{"compound": "tetragonal In2Au2AgMg5", "space_group": "#127", "method": "r2SCAN", "unit-cell volume [Å³]": 418.0, "number of atoms in the cell": 20, "volume per atom [Å³]": 20.90}
{"compound": "MgGeCS", "space_group": "Pmm2", "method": "rev-vdW-DF2", "cell volume V (4 atoms) [Å³]": 67.69, "volume per atom [Å³]": 16.92}